TaOI2 (C2/m)
functional: HSE06+D3
unit cell volume (Z = 4): 409.3 Å³